We ran r2SCAN+rVV10 on K4S8UY3 (R-3m) and found that its effective mass of electrons in the (001) plane is 0.55 m_e and its me* along c is 0.79 m_e.

When BaF6Hg2 (P-31m) is calculated with DFT (r2SCAN), the effective mass of electrons in the (001) plane is 0.60 m_e and the me* along c is 0.79 m_e.

When Ti2FePdBi2 (I-42d) is calculated with DFT (r2SCAN), the effective mass of electrons in the (001) plane is 1.7 m_e and the me* along c is 4.0 m_e.

When O2Pa2S2Se (R-3m) is calculated with r2SCAN+rVV10, the effective mass of electrons in the (001) plane is 4.9 m_e and the me* along c is 3.8 m_e.